| Formula | Space group | Theory | Unit cell volume (Z = 4) [Å³] |
|---|---|---|---|
| orthorhombic Y<sub>4</sub>CN | #74 | DFT (r2SCAN) | 525.1 |